Compound; Symmetry; System; Method; Result; experimental value
C₁₆H₁₃F₆N₅O; P1; -; r2SCAN+rVV10; "electron density of states mass 3.0 m_e; effective density of conduction states at 300 K 1.3e+20 per cm³; distance to the next conduction band 0.16 eV; hole mass 3.2 m_e; hole density of states mass 3.5 m_e; effective density of valence states at 300 K 1.7e+20 per cm³"; -
In₂B₄As₃Sb₃; P3m1; -; HSE06; energy of formation 0.2 eV/atom; -
K₂Pb₂O₃; I2₁3; free carriers (electrons); HSE06 + SOC; "highest power factor over relaxation time (300 K) 3.1 ×10¹⁰ W/(m K² s); highest power factor over relaxation time (600 K) 11 ×10¹⁰ W/(m K² s); highest power factor over relaxation time (900 K) 21 ×10¹⁰ W/(m K² s)"; -
hexagonal tungsten silicide; -; +1% (101̄0) biaxial strain; PET-MAD-S 1.6+D3(BJ) (machine-learned potential); "energy relative to the unstrained cell 3.987 meV/atom; mean in-plane stress, positive in tension 4.820 GPa"; -
antimony(III) sulfide; C2/m; -; r2SCAN + SOC; "valence spin splitting 0.00 meV; valence spin splitting coefficient α 0.00 eV Å; conduction spin splitting 0.00 meV; conduction spin splitting coefficient α 0.00 eV Å"; -
V₂FeGe; Ama2; -; r2SCAN; "mean Bader charge (V) 0.66 e; mean Bader charge (Fe) -0.26 e; mean Bader charge (Ge) -1.07 e"; -
Li₄SnVO₆; C2; -; r2SCAN+U; "effective density of valence states at 300 K 5.4e+20 per cm³; distance to the next valence band of its spin 1.51 eV; distance to the valence top of the other spin 1.41 eV"; -
layered perovskite RbLaNb₂O₇; Imma; -; r2SCAN; "nearest neighbours (Nb–O) 1.77 Å; nearest neighbours (La–O) 2.35 Å; nearest neighbours (Rb–O) 2.91 Å"; -
BaSrAs6; Cm; -; HSE06 + SOC; "undoped conductivity over relaxation time (best conducting, 300 K) 1.7 ×10¹⁸ per Ω m s; undoped conductivity over relaxation time (best conducting, 600 K) 7.4 ×10¹⁸ per Ω m s; undoped conductivity over relaxation time (best conducting, 900 K) 15 ×10¹⁸ per Ω m s; undoped conductivity over relaxation time (second, 300 K) 0.62 ×10¹⁸ per Ω m s; undoped conductivity over relaxation time (second, 600 K) 2.9 ×10¹⁸ per Ω m s; undoped conductivity over relaxation time (second, 900 K) 6.1 ×10¹⁸ per Ω m s"; -
Ag₂₄OS₇F₈; R3; -; evGW0 from r2SCAN; least direct gap by evGW0 1.34 eV; -
Rb₃BaZn₂F₉; P3̄m1; -; HSE06; computed band gap 6.7 eV; -
SrPd₃Ag₂; P6/mmm; -; r2SCAN; "reflectance (450 nm) 54 %; reflectance (550 nm) 55 %; reflectance (633 nm) 58 %; reflectance (650 nm) 59 %"; -
alpha-aluminium oxide; R3̄c; -; an optimally tuned hybrid; computed band gap 9.8 eV; band gap = 9.0 eV (sapphire, 300 K)
NbV2Pt; P42/mmc; -; r2SCAN; "absorption of a small sphere in water (400 to 700 nm) 11 μm²/μm³; absorption of a small sphere in water (700 to 1350 nm) 2.9 μm²/μm³"; -
Cm(CO₃)₂; Cc; -; r2SCAN; "sizes of spin moments (with spin-orbit coupling, Cm) 6.14 μB; net spin moment (with spin-orbit coupling) 5.83 μB per formula unit"; -
Mn2Pd4AlSn; R-3m; -; r2SCAN; net moment 1.1 μB/atom; -